DFT-r2SCAN gives AgNa3S2 in Ibam a distance to the next valence band of 0.03 eV.

DFT-HSE06 predicts that Ti6C3S2 in C2/m (-2% biaxial strain in the (100) plane) has a computed band gap of 0.00 eV.

DFT-HSE06 gives the complex formed by phosphorus replacing silicon and interstitial hydrogen in beta-silicon nitride a binding energy (positive if they attract) (Fermi level at the valence band's top) of -0.63 eV, a binding energy (positive if they attract) (Fermi level at mid-gap) of 0.55 eV and a binding energy (positive if they attract) (between neutral defects) of 3.46 eV.

DFT-r2SCAN predicts that Al6IrGe2 in P-62m has a volume of 16.5 Å³/atom.

DFT-r2SCAN predicts that Ga4Co5Tc in P4/mmm has a density of 9.30 g/cm³, an energy above competing phases of 50 meV/atom, a cohesive energy of 4.24 eV/atom and a states at Fermi level of 0.38 per eV per atom.

DFT-r2SCAN gives ZrTiAs2 in P63mc a bulk modulus of 126 GPa.

DFT-r2SCAN predicts that ZnCu2SiTe2S2 in Fmm2 (temperature: 300) has a lattice thermal conductivity in its best direction at 300 K by the Boltzmann equation in r2SCAN of 5.45 W/(m K), a mean lattice thermal conductivity with one isotope of each element at 300 K by the Boltzmann equation in r2SCAN of 4.96 W/(m K), a share of the heat-carrying phonons' scattering that is by four-phonon collisions at 300 K by the Boltzmann equation in r2SCAN of 16.0 %, a free path beyond which half of the heat is carried at 300 K by the Boltzmann equation in r2SCAN of 85.1 nm, a lattice thermal conductivity along a at 300 K by the Boltzmann equation in r2SCAN of 5.45 W/(m K) and a lattice thermal conductivity along b at 300 K by the Boltzmann equation in r2SCAN of 4.85 W/(m K).

DFT-r2SCAN predicts that Ir4Sc3Y in P4/mmm has an interband ε2 (0.5 eV) of 72, an interband ε2 (0.75 eV) of 68, an interband ε2 (1 eV) of 60, an interband ε2 (1.25 eV) of 36, an interband ε2 (1.5 eV) of 23 and an interband ε2 (2 eV) of 10.

DFT-r2SCAN gives In3Zr5Sc in P6_3/mcm a volume of 22.5 Å³/atom.

MACE-MPA-0 (machine-learned potential) gives Y4Te3Se3S in C2 a highest zone-centre vibration of the computed cell of 243.3 cm⁻¹.

DFT (LDA) predicts that sulfur replacing nitrogen (next to 1 Mo and 5 Sc) in MoSc3N4 in P2/c (substituted fraction x = 1/16) has a density of states within about 0.4 eV of the Fermi level of 0.227 states/eV per atom.

DFT-r2SCAN gives TiSc2N3 in I4/mmm a superconducting gap of 0.19 meV, a gap spread of 320 %, a London penetration depth of 47 nm, a coherence length of 510 nm, a Sommerfeld coefficient with phonon enhancement of 4.6 mJ/(K² mol of formula units) and a states of both spins at Fermi level of 0.22 per eV per atom.

DFT-r2SCAN gives V2AlTlO8 in C2/m an energy above hull of 0.0 meV/atom, a cohesive energy of 5.48 eV/atom, a density of 5.07 g/cm³ and a formation energy with spin-orbit coupling of -2.323 eV/atom.

DFT-r2SCAN predicts that HfTiMnCo in F-43m has a unscreened plasma energy of free electrons of 3.29 eV, a lowest plasmon of 15.09 eV, a sunlight absorbed by an opaque piece of 43 %, a daylight through a 10 nm film of 17 % and a mean interband ε2 from 800 to 2500 nm of 39.

DFT-HSE06 gives PuK2F6 in Immm a computed band gap of 3.64 eV.

r2SCAN + SOC gives conduction electrons in Ge3TeSe2 in P3m1 (remark: The undoped crystal's own electrons and holes change the coefficient by 10 μV/K or more up to 10¹⁸ per cm³ at 600 K and up to 10¹⁹ at 900 K, and the second set's often at heavier doping and lower temperature too. Those values hang on the gap, and on giving electrons and holes the same relaxation time. r2SCAN usually makes a gap too narrow. HSE06 gives these bands a gap of 0.55 eV) a highest power factor over relaxation time (300 K) of 19 ×10¹⁰ W/(m K² s).

DFT-r2SCAN predicts that Sc2ZrCo in Cmcm has an elastic constant (C44) of 12.7 GPa, an elastic constant (C55) of 39.0 GPa and an elastic constant (C66) of 41.2 GPa.

r2SCAN+rVV10 predicts that C16TeS2 in P-1 has a volume of 12.1 Å³/atom.

DFT-r2SCAN predicts that Cr3AlMg2S8 in R-3m (for T = 600 K) has a lattice thermal conductivity within one 100 nm grain (a) of 5.2 W/(m K), a lattice thermal conductivity within one 100 nm grain (b) of 5.2 W/(m K) and a lattice thermal conductivity within one 100 nm grain (c) of 4.6 W/(m K).

r2SCAN with HSE06 band edges predicts that an oxygen vacancy in strontium yttrium oxide (SrY2O4) in Pnma (4c lattice site at (0.49, 0.25, 0.28) in reduced coordinates) (remark: further charges may be stable) has a transition level above valence band (+2/+1) of 3.01 eV, a transition level below conduction band (+2/+1) of 2.29 eV, a transition level above valence band (+1/0) of 4.29 eV and a transition level below conduction band (+1/0) of 1.02 eV.

r2SCAN with HSE06 band edges predicts that crystalline TaZrN2 on top of a-HfSiO4 (remark: a learned potential made the glass; doubtful) has a hole barrier of 4.236 eV.

DFT-r2SCAN gives BaPd2S4 in P21/m a bulk over shear modulus of 2.46, a longitudinal sound speed of 3.99 km/s, a transverse sound speed of 2.05 km/s, a mean sound speed of 2.30 km/s, a Debye temperature of 242 K and a minimum lattice thermal conductivity of 0.57 W/(m K).

r2SCAN+rVV10 predicts that FrYHgSe3 in Cmcm has an energy of formation of -1.44 eV/atom.

r2SCAN+rVV10 predicts that a tantalum nitride (10-10) [P-6m2]/zinc ferrite (100) stack has a shortest distance across of 1.96 Å and an interface dipole of -1.48 eV.

r2SCAN with HSE06 band edges gives a tin vacancy in wurtz-kesterite SnZnLi2Se4 a zero phonon line (electron capture at charge +1) of 1.31 eV, a relaxation energy (electron capture at charge +1) of 0.65 eV, a mean phonon energy (electron capture at charge +1) of 20 meV, a lower bound on the Huang Rhys factor (electron capture at charge +1) of 32.6, a classical barrier to nonradiative capture (electron capture at charge +1) of 0.17 eV and an emission peak if radiative (electron capture at charge +1) of 0.66 eV.

DFT-r2SCAN gives Sc2Cu2Sn in Cmmm a unscreened plasma energy of free electrons of 4.30 eV, a least unscreened plasma energy over polarisations of 3.19 eV, a lowest plasmon of 13.67 eV, a plasmonic quality −ε1/ε2 at 633 nm of 0.04, a sunlight absorbed by an opaque piece of 43 % and a daylight through a 10 nm film of 29 %.

r2SCAN shifted to the HSE06 gap gives NbCu2SmSr2O8 in I4/mcm a refractive index at long wavelengths of 2.24, an electronic permittivity of 5.02, a refractive index at 589 nm of 2.37, a birefringence at long wavelengths of 0.259, a birefringence at 589 nm of 0.366 and a Abbe number of 10.

HSE06 + SOC predicts that Ca4Te2SeS in P2/m has a undoped Seebeck coefficient (900 K) of -286 μV/K.

rVV10 gives C3H5AuFN in P2_1/m (remark: without LO-TO splitting) a top optical phonon of 3060 cm-1.

DFT-r2SCAN gives Mn3N in P6_322 an energy of formation of -0.33 eV/atom. Measurements on Mn3N (phase not stated) find a formation enthalpy of -31.2 kcal/mol (298 K).

DFT-r2SCAN predicts that Ir2NbZrCa in I-4m2 has an interband ε2 (3 eV) of 12 and an interband ε2 (5 eV) of 14.

LAK predicts that rock-salt HfN in Fm-3m (+2.4% uniaxial strain along [111]) has a density of states within about 0.2 eV of the Fermi level of 0.298 states/eV per atom and a mean Fermi velocity of 10.80 10⁵ m/s.